LiVN2 (space group I-42d, #122), (110) facet by r2SCAN → surface energy σ 1.82 J/m²